Computed values

ZrTa2Ga (Cmcm) was studied in DFT-r2SCAN, where its field gradient Vzz (Zr) equals 6.29 ×10²¹ V/m², its field gradient's asymmetry (Zr) equals 0.13, its quadrupole coupling size (Zr) equals 26.8 MHz, its highest NQR line (Zr) equals 8.00 MHz, its field gradient Vzz (Ga) equals 5.15 ×10²¹ V/m² and its field gradient's asymmetry (Ga) equals 0.40.